Calculated properties

1. MgPt [Pm-3m, no. 221]: r2SCAN imaginary dielectric function ε2 (interband only) at 3 eV 6.7, imaginary dielectric function ε2 (interband only) at 5 eV 4.9
2. Pd6AuAl2 [Fmmm]: r2SCAN imaginary dielectric function ε2 (interband only) at 3 eV 9.3, imaginary dielectric function ε2 (interband only) at 5 eV 4.9